DFT results

ordered Ba0.2Sr0.8S [Immm], hole carriers by HSE06 + spin-orbit coupling -> S (600 K, doping 1e+18 cm⁻³) 681 μV K⁻¹, S (600 K, doping 1e+19 cm⁻³) 483 μV K⁻¹, S (600 K, doping 1e+20 cm⁻³) 294 μV K⁻¹, S (600 K, doping 1e+21 cm⁻³) 136 μV K⁻¹